* amorphous 41.9SnO2-16.3In2O3-20.9ZnO-20.9ZrO2 (mol%): r²SCAN+rVV10 (remark: a learned potential made the glass) vibrational contribution to the entropy at room temperature 2.50 k_B per atom, zero-point vibrational energy 64.5 meV atom⁻¹
* amorphous 51Ta2O5-31Al2O3-18Nb2O5 (mol%): r²SCAN+rVV10 (remark: a learned potential made the glass) vibrational contribution to the entropy at room temperature 2.23 k_B per atom, zero-point vibrational energy 76.9 meV atom⁻¹
* amorphous Al0.52Si0.35Hf0.13O0.696N0.696: r²SCAN+rVV10 (remark: a learned potential made the glass) vibrational contribution to the entropy at room temperature 1.59 k_B per atom, zero-point vibrational energy 95.2 meV atom⁻¹
* amorphous 71.6In2O3-11.9Al2O3-16.5MgO (mol%): r²SCAN+rVV10 (remark: a learned potential made the glass) vibrational contribution to the entropy at room temperature 2.51 k_B per atom, zero-point vibrational energy 64.6 meV atom⁻¹
* amorphous Hf0.54Zr0.46O1.15N0.567: r²SCAN+rVV10 (remark: a learned potential made the glass) vibrational contribution to the entropy at room temperature 2.41 k_B per atom, zero-point vibrational energy 67.7 meV atom⁻¹
* amorphous Ge34Ga20Te30Se16: r²SCAN+rVV10 (remark: a learned potential made the glass) vibrational contribution to the entropy at room temperature 4.94 k_B per atom, zero-point vibrational energy 25.0 meV atom⁻¹
* amorphous Ge37In20Se43: r²SCAN+rVV10 (remark: a learned potential made the glass) vibrational contribution to the entropy at room temperature 4.98 k_B per atom, zero-point vibrational energy 25.0 meV atom⁻¹
* amorphous 86.4SiO2-13.6Na2O (mol%): r²SCAN+rVV10 (remark: a learned potential made the glass; the cells have voids) vibrational contribution to the entropy at room temperature 1.95 k_B per atom, zero-point vibrational energy 96.4 meV atom⁻¹
* amorphous Si49C12N15H24 (2.322 g/cm3): r²SCAN+rVV10 (remark: a learned potential made the glass) vibrational contribution to the entropy at room temperature 1.48 k_B per atom, zero-point vibrational energy 127 meV atom⁻¹
* amorphous Sb38Se57S5: r²SCAN+rVV10 (remark: a learned potential made the glass) vibrational contribution to the entropy at room temperature 5.33 k_B per atom, zero-point vibrational energy 22.5 meV atom⁻¹
* amorphous Si47Te27Se26: r²SCAN+rVV10 (remark: a learned potential made the glass) vibrational contribution to the entropy at room temperature 4.07 k_B per atom, zero-point vibrational energy 40.2 meV atom⁻¹
* amorphous Sn54Mg26Ga20 oxide: r²SCAN+rVV10 (remark: a learned potential made the glass) vibrational contribution to the entropy at room temperature 2.27 k_B per atom, zero-point vibrational energy 69.9 meV atom⁻¹